Calculated properties

Within r2SCAN, Cu5Sn4 with 6 of 15 Cu atoms replaced by Ag is found to have a relative volume of formation of -2.46 %, a formation energy relative to the pure elements of 0.0070 eV/atom and an E(compound) − E(competing phases) of 0.0456 eV/atom.
Within r2SCAN, K4O4Rb3 (Amm2, orthorhombic) is found to have an energy above the convex hull of 99 meV/atom, a cohesive energy of the solid of 2.58 eV atom⁻¹, a D(E_F) of 0.86 per eV per atom, a bare Sommerfeld coefficient of 22.2 mJ/(mol K²) and a mass per unit volume of 3.12 g/cm³.
Within PBEsol+DMFT, bcc Nb (uniaxial [001] strain of -1.5%) is found to have a Sommerfeld constant of 3.872 mJ/(mol K²). In experiments on unstrained Nb (bcc, Im-3m), the Sommerfeld coefficient is 7.53 mJ/(mol K²).
GeLa2Pd6 (R-3m, rhombohedral) was studied in r2SCAN, where its energy above the convex hull equals 3 meV/atom, its cohesive energy of the solid equals 4.89 eV atom⁻¹, its D(E_F) equals 0.40 per eV per atom, its bare Sommerfeld coefficient equals 8.46 mJ/(mol K²) and its mass per unit volume equals 9.58 g/cm³.
AlAs5BGa3 (Imm2, orthorhombic) was studied in PBEsol, where its frequency of the lowest Γ-point optical mode (negative values denote imaginary frequencies) equals 59.58 cm-1, its average linear thermal expansion coefficient at 300 K equals 4.745 10⁻⁶/K, its Grüneisen coefficient at a temperature of 300 K equals 0.628, its heat capacity C_p at 300 K equals 223.4 J/(mol K) and its standard entropy at 298.15 K equals 298.7 J/(mol K).
Au3Bi (P63/mmc) was studied in r2SCAN, where its energy above the convex hull equals 80 meV/atom, its cohesive energy of the solid equals 3.06 eV atom⁻¹, its D(E_F) equals 0.29 per eV per atom, its bare Sommerfeld coefficient equals 2.76 mJ/(mol K²), its mass per unit volume equals 15.89 g/cm³ and its formation energy with SOC equals 0.139 eV atom⁻¹.
Within PBEsol+DMFT, GaMn2Ti (Fm-3m, cubic) (lattice parameters set to TiRu2Ga values) is found to have a Sommerfeld constant of 59.48 mJ/(mol K²).
Within r2SCAN+rVV10, Bi2CoLa5 (Pbam, orthorhombic) is found to have an energy above the convex hull of 0.0 meV/atom, a cohesive energy of the solid of 4.62 eV atom⁻¹, a D(E_F) of 0.69 per eV per atom, a bare Sommerfeld coefficient of 12.96 mJ/(mol K²), a mass per unit volume of 7.70 g/cm³ and a formation energy with SOC of -0.706 eV atom⁻¹.
Within r2SCAN, KPt5 (P6/mmm, hexagonal) is found to have an energy above the convex hull of 32 meV/atom, a cohesive energy of the solid of 5.00 eV atom⁻¹, a D(E_F) of 0.79 per eV per atom, a bare Sommerfeld coefficient of 11.22 mJ/(mol K²), a mass per unit volume of 15.09 g/cm³ and a formation energy with SOC of -0.105 eV atom⁻¹.
Co3Si (I4/mcm) was studied in PBEsol+DMFT, where its Sommerfeld constant equals 19.384 mJ/(mol K²).
FeNiZr6 (Fmmm, orthorhombic) was studied in PBEsol+DMFT, where its Sommerfeld constant equals 25.984 mJ/(mol K²).
Within PBEsol+DMFT, LiO3Ru (P21/m, monoclinic) is found to have a Sommerfeld constant of 10.070 mJ/(mol K²).
chalcopyrite As2MgSn was studied in r2SCAN, harmonic, at constant volume, where its harmonic heat capacity C_V at 298 K (r2SCAN) equals 93.2 J/(mol K).
Within r2SCAN, Ir2NiZn5 (I4/mmm, tetragonal) is found to have an energy above the convex hull of 56 meV/atom, a cohesive energy of the solid of 3.51 eV atom⁻¹, a D(E_F) of 0.29 per eV per atom, a bare Sommerfeld coefficient of 5.44 mJ/(mol K²), a mass per unit volume of 12.16 g/cm³ and a formation energy with SOC of -0.220 eV atom⁻¹.
Within r2SCAN, PdSrZn (P63/mmc, hexagonal) is found to have an energy above the convex hull of 0.0 meV/atom, a cohesive energy of the solid of 3.03 eV atom⁻¹, a D(E_F) of 0.40 per eV per atom, a bare Sommerfeld coefficient of 2.82 mJ/(mol K²) and a mass per unit volume of 6.00 g/cm³.
As2O7Zr (C2/c, monoclinic) was studied in r2SCAN, where its lattice vibrational entropy at 50 K equals 15 J/(mol K), its lattice vibrational entropy at 100 K equals 52 J/(mol K), its lattice vibrational entropy at 200 K equals 129 J/(mol K), its lattice vibrational entropy at 298 K equals 193 J/(mol K), its lattice vibrational entropy at 600 K equals 335 J/(mol K) and its lattice vibrational entropy at 1000 K equals 454 J/(mol K).
Pt2TaTi (P4/mmm, tetragonal) was studied in PBEsol+DMFT, where its Sommerfeld constant equals 13.416 mJ/(mol K²).
Within r2SCAN, Ga3LaRh (Cmcm, orthorhombic) is found to have an energy above the convex hull of 0.0 meV/atom, a cohesive energy of the solid of 4.40 eV atom⁻¹, a D(E_F) of 0.32 per eV per atom, a bare Sommerfeld coefficient of 3.80 mJ/(mol K²) and a mass per unit volume of 7.70 g/cm³.
B2NbZr (Amm2, orthorhombic) was studied in r2SCAN, where its energy above the convex hull equals 46 meV/atom, its cohesive energy of the solid equals 6.91 eV atom⁻¹, its D(E_F) equals 0.35 per eV per atom, its bare Sommerfeld coefficient equals 3.28 mJ/(mol K²) and its mass per unit volume equals 6.86 g/cm³.
Within PBEsol+DMFT, AsBiHf4Sb2Ti4 (Amm2, orthorhombic) is found to have a Sommerfeld constant of 19.37 mJ/(mol K²).
Ni5Ir (C2/m) was studied in PBEsol+DMFT at 600 K with a fixed double counting, where its smaller of the magnetic-ion shares of the valence and conduction band edge states in DMFT, taken as 0 when no gap exists or a wide band sets it equals 0.00 % and its electronic heat capacity coefficient by DMFT equals 42.6 mJ/(mol K²).
Within r2SCAN+rVV10, LaSnSb (Cmcm) is found to have an energy above the convex hull of 130 meV/atom, a cohesive energy of the solid of 4.38 eV atom⁻¹, a D(E_F) of 0.45 per eV per atom, a bare Sommerfeld coefficient of 3.15 mJ/(mol K²), a mass per unit volume of 7.23 g/cm³ and a formation energy with SOC of -0.888 eV atom⁻¹.
Within r2SCAN+rVV10, Co(C10H8N2)(C2O4) (C2, monoclinic) is found to have a lattice vibrational entropy at 50 K of 38 J/(mol K), a lattice vibrational entropy at 100 K of 94 J/(mol K), a lattice vibrational entropy at 200 K of 200 J/(mol K), a lattice vibrational entropy at 298 K of 294 J/(mol K), a lattice vibrational entropy at 600 K of 540 J/(mol K) and a lattice vibrational entropy at 1000 K of 791 J/(mol K).
AuCu2Pd5 (Immm, orthorhombic) was studied in r2SCAN, where its energy above the convex hull equals 62 meV/atom, its cohesive energy of the solid equals 3.99 eV atom⁻¹, its D(E_F) equals 0.89 per eV per atom, its bare Sommerfeld coefficient equals 16.80 mJ/(mol K²), its mass per unit volume equals 12.19 g/cm³ and its formation energy with SOC equals -0.030 eV atom⁻¹.
Within PBEsol+DMFT, Al3Nb (P63/mmc, hexagonal) is found to have a Sommerfeld constant of 5.456 mJ/(mol K²).
NbAl (P213) was studied in PBEsol+DMFT, where its Sommerfeld constant equals 4.494 mJ/(mol K²).
La4CoNi (P21/m) was studied in r2SCAN, where its energy above the convex hull equals 59 meV/atom, its cohesive energy of the solid equals 4.26 eV atom⁻¹, its D(E_F) equals 0.83 per eV per atom, its bare Sommerfeld coefficient equals 11.70 mJ/(mol K²) and its mass per unit volume equals 6.39 g/cm³.
Within r2SCAN, BaIn11Sn (C2/m, monoclinic) is found to have an energy above the convex hull of 72 meV/atom, a cohesive energy of the solid of 2.57 eV atom⁻¹, a D(E_F) of 0.49 per eV per atom, a bare Sommerfeld coefficient of 14.9 mJ/(mol K²), a mass per unit volume of 6.84 g/cm³ and a formation energy with SOC of -0.130 eV atom⁻¹.
CoS4Ti2 (C2/m, monoclinic) was studied in PBEsol+DMFT, where its Sommerfeld constant equals 18.599 mJ/(mol K²).
Within r2SCAN, AuSr2 (Pnnm, orthorhombic) is found to have an energy above the convex hull of 2 meV/atom, a cohesive energy of the solid of 2.93 eV atom⁻¹, a D(E_F) of 0.55 per eV per atom, a bare Sommerfeld coefficient of 3.93 mJ/(mol K²), a mass per unit volume of 4.95 g/cm³ and a formation energy with SOC of -0.588 eV atom⁻¹.
Ce4LiS5 (I4/m, tetragonal) was studied in r2SCAN, where its energy above the convex hull equals 19 meV/atom, its cohesive energy of the solid equals 5.45 eV atom⁻¹, its D(E_F) equals 0.54 per eV per atom, its bare Sommerfeld coefficient equals 12.7 mJ/(mol K²) and its mass per unit volume equals 5.07 g/cm³.
Ca2Ga4Pd3Si (P-4m2, tetragonal) was studied in r2SCAN, where its energy above the convex hull equals 73 meV/atom, its cohesive energy of the solid equals 3.90 eV atom⁻¹, its D(E_F) equals 0.40 per eV per atom, its bare Sommerfeld coefficient equals 9.4 mJ/(mol K²) and its mass per unit volume equals 6.31 g/cm³.